Simulation summary

GaZnTa in No. 38 / DFT (r2SCAN) / DOS at the Fermi level (SOC included) 0.19 per eV per atom
PtHoGe2 in No. 71 / DFT (r2SCAN) / DOS at the Fermi level (SOC included) 0.26 per eV per atom
Ba4AuZn2 in Cmcm / DFT (r2SCAN) / DOS at the Fermi level (SOC included) 0.88 per eV per atom
GdRaB12 in No. 123 / DFT (r2SCAN) / DOS at the Fermi level (SOC included) 0.09 per eV per atom
Rh6LaSb4 in No. 187 / DFT (r2SCAN) / DOS at the Fermi level (SOC included) 0.53 per eV per atom
Ni5SiTe2 in No. 139 / r²SCAN+rVV10 / DOS at the Fermi level (SOC included) 0.52 per eV per atom
Au2AgSiTe4 in No. 121 / r²SCAN+rVV10 / DOS at the Fermi level (SOC included) 0.58 per eV per atom
Ni8Sc3Sb in No. 160 / DFT (r2SCAN) / DOS at the Fermi level (SOC included) 0.77 per eV per atom
NpAuTlTe3 in No. 11 / r²SCAN+rVV10 / DOS at the Fermi level (SOC included) 0.35 per eV per atom
Ir8Rh2Ni in No. 12 / DFT (r2SCAN) / DOS at the Fermi level (SOC included) 1.03 per eV per atom / atomization energy per atom with SOC 6.03 eV/atom
Hf2GaAl in Amm2 / DFT (r2SCAN) / DOS at the Fermi level (SOC included) 0.52 per eV per atom
PdIr9W2 in No. 123 / DFT (r2SCAN) / DOS at the Fermi level (SOC included) 0.56 per eV per atom
SnPt6Rh2 in No. 136 / DFT (r2SCAN) / DOS at the Fermi level (SOC included) 1.05 per eV per atom
Nb3Ta2O12 in No. 60 / DFT (r2SCAN) / DOS at the Fermi level (SOC included) 0.33 per eV per atom / atomization energy per atom with SOC 6.87 eV/atom
Nb3AuC2 in P63/mmc / DFT (r2SCAN) / DOS at the Fermi level (SOC included) 0.42 per eV per atom
ordered SrAu2In0.5Ga1.5 in No. 115 / DFT (r2SCAN) / DOS at the Fermi level (SOC included) 0.41 per eV per atom